Simulation summary

Crystal, Symmetry, Theory, 450 nm reflectance [%], 550 nm reflectance [%], 633 nm reflectance [%], 650 nm reflectance [%]
La₈RhIn₂, C2/m, r2SCAN meta-GGA, 61, 60, 61, 61